{"compound": "a-La0.6Al0.21Hf0.19Ox", "method": "r2SCAN+rVV10", "remark": "a learned potential made the glass; this method failed its lab check; its conductivities tend to be low", "Allen–Feldman κ at 100 K [W/mK]": 0.400, "Allen–Feldman κ at 150 K [W/mK]": 0.535, "Allen–Feldman κ at 200 K [W/mK]": 0.628, "Allen–Feldman κ at 250 K [W/mK]": 0.691, "Allen–Feldman κ at 400 K [W/mK]": 0.786, "Allen–Feldman κ at 500 K [W/mK]": 0.814}
{"compound": "a-PbO-Bi2O3-SiO2 (molar ratio 57.7:19.4:22.9)", "method": "r2SCAN+rVV10", "remark": "a learned potential made the glass; the cells have voids; this method failed its lab check; its conductivities tend to be low", "Allen–Feldman κ at 100 K [W/mK]": 0.205, "Allen–Feldman κ at 150 K [W/mK]": 0.256, "Allen–Feldman κ at 200 K [W/mK]": 0.291, "Allen–Feldman κ at 250 K [W/mK]": 0.315, "Allen–Feldman κ at 400 K [W/mK]": 0.353, "Allen–Feldman κ at 500 K [W/mK]": 0.364}
{"compound": "a-Te0.59Ge0.36Sn0.05", "method": "r2SCAN+rVV10", "remark": "a learned potential made the glass; this method failed its lab check; its conductivities tend to be low", "Allen–Feldman κ at 100 K [W/mK]": 0.149, "Allen–Feldman κ at 150 K [W/mK]": 0.155, "Allen–Feldman κ at 200 K [W/mK]": 0.157, "Allen–Feldman κ at 250 K [W/mK]": 0.158, "Allen–Feldman κ at 400 K [W/mK]": 0.159, "Allen–Feldman κ at 500 K [W/mK]": 0.159}
{"compound": "amorphous Ge16Ag13Te71", "method": "r2SCAN+rVV10", "remark": "a learned potential made the glass; this method failed its lab check; its conductivities tend to be low", "Allen–Feldman κ at 600 K [W/mK]": 0.153}
{"compound": "a-Al0.52Si0.35Ta0.13Ox", "method": "r2SCAN+rVV10", "remark": "a learned potential made the glass; this method failed its lab check; its conductivities tend to be low", "Allen–Feldman κ at 600 K [W/mK]": 1.08}
{"compound": "a-Te0.86Ag0.14", "method": "r2SCAN+rVV10", "remark": "a learned potential made the glass; this method failed its lab check; its conductivities tend to be low", "Allen–Feldman κ at 100 K [W/mK]": 0.161, "Allen–Feldman κ at 150 K [W/mK]": 0.167, "Allen–Feldman κ at 200 K [W/mK]": 0.170, "Allen–Feldman κ at 250 K [W/mK]": 0.171, "Allen–Feldman κ at 400 K [W/mK]": 0.172, "Allen–Feldman κ at 500 K [W/mK]": 0.172}
{"compound": "a-Ti0.42Bi0.33Nb0.25Ox", "method": "r2SCAN+rVV10", "remark": "a learned potential made the glass; this method failed its lab check; its conductivities tend to be low", "Allen–Feldman κ at 600 K [W/mK]": 0.931}
{"compound": "amorphous silicon aluminum oxynitride (Si0.65Al0.35O0.678N0.765)", "method": "r2SCAN+rVV10", "remark": "a learned potential made the glass; this method failed its lab check; its conductivities tend to be low", "Allen–Feldman κ at 100 K [W/mK]": 0.490, "Allen–Feldman κ at 150 K [W/mK]": 0.765, "Allen–Feldman κ at 200 K [W/mK]": 0.972, "Allen–Feldman κ at 250 K [W/mK]": 1.13, "Allen–Feldman κ at 400 K [W/mK]": 1.39, "Allen–Feldman κ at 500 K [W/mK]": 1.49}